{"formula": "CaPdAl2Ge", "sg": "I4mm", "xc": "r2SCAN+rVV10+SOC", "volume of the unit cell [Å³]": 188.0, "number of atoms in the cell": 10}
{"formula": "wurtzite InN", "xc": "DFT (PBE)", "volume of the conventional unit cell [Å³]": 64.37, "number of atoms in the cell": 4}
{"formula": "SrPbRuFeO6", "sg": "F-43m", "xc": "MACE-MPA-0 (machine-learned potential)", "unit cell volume (40 atoms) [Å³]": 506.7, "volume per atom [Å³]": 12.67}
{"formula": "CaNi4Sb2", "sg": "P42/mnm", "xc": "MACE-MPA-0 (machine-learned potential)", "volume of the conventional unit cell (14 atoms) [Å³]": 230.0}
{"formula": "FeAs2", "sg": "Pnnm", "xc": "SevenNet-0 (machine-learned potential)", "volume of the unit cell [Å³]": 92.06, "number of atoms in the cell": 6}
{"formula": "Ba2OsAlSe6", "sg": "Fm-3m", "xc": "r2SCAN meta-GGA", "conventional cell volume [Å³]": 1008, "number of formula units Z": 4}
{"formula": "CsTiTe2", "sg": "C2/c", "xc": "r2SCAN meta-GGA", "cell volume V [Å³]": 684.9, "number of atoms in the cell": 16, "volume per atom [Å³]": 42.81}
{"formula": "LaNiSi", "sg": "P-6m2", "xc": "r2SCAN meta-GGA", "unit cell volume (3 atoms) [Å³]": 61.77, "volume per atom [Å³]": 20.59}
{"formula": "Cu2Te2O5Cl2", "sg": "P-4", "xc": "r2SCAN meta-GGA", "unit-cell volume [Å³]": 374.4, "number of atoms in the cell": 22, "volume per atom [Å³]": 17.02}
{"formula": "Li2SnF6", "sg": "R3", "xc": "PET-MAD-S 1.6 (machine-learned potential)", "cell volume V (hexagonal axes, 27 atoms) [Å³]": 317.0, "volume per atom [Å³]": 11.74}
{"formula": "Zr3FeCo2N", "sg": "Fd-3m", "xc": "r2SCAN meta-GGA", "conventional cell volume [Å³]": 1635, "number of atoms in the cell": 112, "volume per atom [Å³]": 14.60}
{"formula": "Zn5S2SeTe2", "sg": "R3m", "xc": "Stillinger-Weber (force field)", "unit cell volume (hexagonal axes) [Å³]": 718.0, "number of atoms in the cell": 30}
{"formula": "Ga2AlBN2P2", "sg": "Pm", "xc": "DFT (PBEsol)", "unit cell volume [Å³]": 107.3, "number of atoms in the cell": 8}
{"formula": "Ge3S2Te4", "sg": "P3m1", "xc": "DFT-LDA", "unit cell volume (9 atoms) [Å³]": 213.5}
{"formula": "CdGaAsS", "sg": "R3m", "xc": "r2SCAN meta-GGA", "cell volume V (hexagonal axes) [Å³]": 287.0, "number of formula units Z": 3}
{"formula": "Cu3TaTe4", "sg": "P-43m", "xc": "r2SCAN+rVV10", "conventional cell volume (8 atoms) [Å³]": 205.6}
{"formula": "AlPS2Te2", "sg": "C2", "xc": "PET-OMAD-S+D3(BJ) (machine-learned potential)", "cell volume V (Z = 2) [Å³]": 314.3, "volume per atom [Å³]": 26.19}
{"formula": "MnPd3Ag", "sg": "P21/m", "xc": "r2SCAN meta-GGA", "cell volume [Å³]": 153.9, "number of formula units Z": 2}
{"formula": "Ge3C", "sg": "P63mc", "xc": "r2SCAN+rVV10", "volume of the unit cell (8 atoms) [Å³]": 135.8}
{"formula": "K2LiInAs2", "sg": "Cmce", "xc": "PET-MAD-S 1.6 (machine-learned potential)", "unit cell volume [Å³]": 1280, "number of atoms in the cell": 48, "volume per atom [Å³]": 26.66}
{"formula": "cubic ZrO2", "sg": "Fm-3m", "xc": "DFT-LDA", "cell volume (Z = 4) [Å³]": 127.5}
{"formula": "Sn2SSe2Te", "sg": "P3m1", "xc": "PBE+D3(BJ)", "conventional cell volume [Å³]": 155.1, "number of formula units Z": 1}
{"formula": "TiNbCN", "sg": "P3m1", "xc": "DFT (PBE)", "conventional cell volume [Å³]": 86.98, "number of formula units Z": 2, "volume per atom [Å³]": 10.87}
{"formula": "Ti6Ge5", "sg": "Ibam", "xc": "r2SCAN meta-GGA", "cell volume V [Å³]": 697.8, "number of formula units Z": 4, "volume per atom [Å³]": 15.86}